DFT results

When tetragonal Fe1 Zn2 (space group No. 141) is calculated with r2SCAN, the Fe local moment is 2.80 Bohr magnetons.
We ran r2SCAN on monoclinic Fe2 Pd8 Zn1 (space group No. 12) and found that its Fe local moment is 3.50 Bohr magnetons.
When cubic Co6 Pd1 Sc12 (space group No. 204) is calculated with r2SCAN, the Sc local moment is 0.15 Bohr magnetons and the Co local moment is -0.73 Bohr magnetons.
We ran r2SCAN on hexagonal C2 Sb1 Y3 (space group No. 194) and found that its C local moment is 0.15 Bohr magnetons.
We ran r2SCAN on monoclinic Co4 Ni8 Pt1 (space group No. 12) and found that its Pt local moment is 0.37 Bohr magnetons.
When rhombohedral Ce3 Pu1 Se8 Tl4 (space group No. 166) is calculated with r2SCAN+rVV10, the Ce local moment is 1.01 Bohr magnetons and the Pu local moment is 4.80 Bohr magnetons.
When cubic Cu1 F12 K4 Ni3 (space group No. 229) is calculated with r2SCAN+U, the Cu local moment is -0.77 Bohr magnetons.
We ran r2SCAN+U on HgCrPuO6 (space group C2/c) and found that its Cr local moment is 2.26 Bohr magnetons and its Pu local moment is 1.54 Bohr magnetons.
We ran r2SCAN+U on K2MnW3O12 (space group R-3m) and found that its Mn local moment is 2.52 Bohr magnetons.
When triclinic NiMn$_{3}$Cm$_{4}$O$_{12}$ (space group No. 2) is calculated with r2SCAN+U, the Ni local moment is -1.65 Bohr magnetons.
We ran r2SCAN+U on MgNi2O4 (space group I41/a) and found that its Ni local moment is 0.97 Bohr magnetons.
When rhombohedral Cl18 Cs1 Gd1 Nb6 (space group No. 146) is calculated with r2SCAN+rVV10, the Gd local moment is 6.94 Bohr magnetons.
When rhombohedral Ir1 Mg2 Mn1 O6 (space group No. 146) is calculated with r2SCAN+U, the Mn local moment is 3.16 Bohr magnetons and the Ir local moment is -0.64 Bohr magnetons.
When cubic Ce4 Se3 Zn1 (space group No. 221) is calculated with r2SCAN+rVV10, the Zn local moment is 0.04 Bohr magnetons.
We ran r2SCAN+rVV10 on monoclinic Ba8 Cu2 Ni1 (space group No. 12) and found that its Ni local moment is 0.05 Bohr magnetons.
When rhombohedral O12 Os3 Rb2 Y1 (space group No. 166) is calculated with r2SCAN, the Os local moment is 0.21 Bohr magnetons.
We ran r2SCAN+U on Cs3Ac3PuO8 (space group R-3m) and found that its Pu local moment is 3.59 Bohr magnetons.
We ran r2SCAN on tetragonal Ba1 K2 O4 Os1 (space group No. 119) and found that its Os local moment is 0.80 Bohr magnetons and its O local moment is 0.14 Bohr magnetons.
When trigonal Al1 F6 K2 (space group No. 164) is calculated with r2SCAN, the F local moment is 0.16 Bohr magnetons.
We ran r2SCAN on cubic Au1 Ni6 Y12 (space group No. 204) and found that its Y local moment is 0.05 Bohr magnetons, its Ni local moment is 0.07 Bohr magnetons and its Au local moment is 0.09 Bohr magnetons.
When NaEuVO4 (space group Cmcm) is calculated with r2SCAN, the Eu local moment is 6.54 Bohr magnetons and the V local moment is 0.21 Bohr magnetons.
We ran r2SCAN on tetragonal Ba1 F8 K2 Y1 (space group No. 119) and found that its F local moment is 0.13 Bohr magnetons.
We ran r2SCAN on tetragonal Co3 Mn4 Ni1 (space group No. 123) and found that its Ni local moment is 0.96 Bohr magnetons.
When monoclinic Cl6 Cs1 Cu2 Rb2 (space group No. 12) is calculated with r2SCAN+rVV10, the Cu local moment is 0.34 Bohr magnetons.